First-principles data

Crystal & Space group & Method & Result \\
\hline
ordered LiTa0.75Nb0.25O3 & #146 & r2SCAN meta-GGA & volume at 300 K 10.69 Å³/atom; density at 300 K 6.64 g/cm³; static bulk modulus 129 GPa; bulk modulus at 0 K 122 GPa; bulk modulus at 300 K 119 GPa; heat capacity at constant pressure at 300 K 96.5 J/(mol K) \\
Sc4CSe3 & #139 & r2SCAN meta-GGA & energy above hull 113 meV/atom; cohesive energy 5.43 eV/atom; states at Fermi level 0.46 per eV per atom; unenhanced Sommerfeld coefficient 8.72 mJ/(mol K²); density 4.74 g/cm³ \\
NiPt9In2 & #123 & r2SCAN meta-GGA & energy above hull 22 meV/atom; cohesive energy 5.35 eV/atom; states at Fermi level 0.82 per eV per atom; unenhanced Sommerfeld coefficient 23.3 mJ/(mol K²); density 18.13 g/cm³; formation energy with spin-orbit coupling -0.272 eV/atom \\
ZnTaNbO6 & P21212 & r2SCAN meta-GGA & isochoric heat capacity (50 K) 23.4 J/(mol K); isochoric heat capacity (100 K) 69.3 J/(mol K); isochoric heat capacity (200 K) 134.1 J/(mol K); isochoric heat capacity (298 K) 169.2 J/(mol K); isochoric heat capacity (600 K) 207.0 J/(mol K); isochoric heat capacity (1000 K) 217.8 J/(mol K) \\
Ba2Ag3In4Ge & #115 & r2SCAN meta-GGA & energy above hull 58 meV/atom; cohesive energy 2.99 eV/atom; states at Fermi level 0.54 per eV per atom; unenhanced Sommerfeld coefficient 12.7 mJ/(mol K²); density 7.00 g/cm³ \\
ZrMoAl6 & P4/mmm & r2SCAN meta-GGA & energy above hull 27 meV/atom; cohesive energy 4.52 eV/atom; states at Fermi level 0.29 per eV per atom; unenhanced Sommerfeld coefficient 5.52 mJ/(mol K²); density 4.52 g/cm³ \\
Rb2MgV3F12 & C2/m & r²SCAN+U & energy above hull 9 meV/atom; states at Fermi level 0.27 per eV per atom; unenhanced Sommerfeld coefficient 11.3 mJ/(mol K²); density 3.45 g/cm³ \\
Sr3Au2In3 & #63 & r2SCAN meta-GGA & energy above hull 52 meV/atom; cohesive energy 3.09 eV/atom; states at Fermi level 0.67 per eV per atom; unenhanced Sommerfeld coefficient 12.64 mJ/(mol K²); density 7.22 g/cm³; formation energy with spin-orbit coupling -0.678 eV/atom \\
ScRhSn & #189 & r2SCAN meta-GGA & energy above hull 0.0 meV/atom; cohesive energy 5.15 eV/atom; states at Fermi level 0.52 per eV per atom; unenhanced Sommerfeld coefficient 3.72 mJ/(mol K²); density 7.91 g/cm³; formation energy with spin-orbit coupling -0.902 eV/atom \\
Ti4C2AsSe & #187 & r2SCAN meta-GGA & energy above hull 9 meV/atom; cohesive energy 6.03 eV/atom; states at Fermi level 0.40 per eV per atom; unenhanced Sommerfeld coefficient 7.60 mJ/(mol K²); density 5.75 g/cm³ \\
CsDyCdSe3 & Cmcm & r²SCAN+rVV10 & isochoric heat capacity (50 K) 75.0 J/(mol K); isochoric heat capacity (100 K) 118.8 J/(mol K); isochoric heat capacity (200 K) 140.4 J/(mol K); isochoric heat capacity (298 K) 145.2 J/(mol K); isochoric heat capacity (600 K) 148.8 J/(mol K); isochoric heat capacity (1000 K) 149.4 J/(mol K) \\
Hf3Ge2 & #127 & r²SCAN, harmonic, at constant volume & harmonic heat capacity at 298 K by r2SCAN 119.0 J/(mol K) \\